compound  space group  lab value  method  bulk modulus B [GPa]
InTe-II  -  bulk modulus = 69.7 GPa (6-coordinate)  DFT-PBEsol  49
H$_{3}$INa$_{4}$  Pm-3m  -  DFT (LDA)  21
zinc-blende GaAs  F-43m  bulk modulus = 74.9 GPa (300 K)  GFN1-xTB (tight binding)  56
AlMoRu$_{2}$  Fm-3m  -  DFT-PBEsol  266